LiSr<sub>2</sub>PuO<sub>6</sub> (P2<sub>1</sub>/c)
functional: r2SCAN+U
cell volume V (20 atoms): 270.4 Å³

Ta<sub>4</sub>Cr (R-3m)
functional: DFT-HSE06
conventional cell volume (hexagonal axes, Z = 3): 251.3 Å³